Computed values

formula; symmetry; functional; volume [Å^3/atom]
LaTi2FeO6; R3, rhombohedral; OFR2; 11.3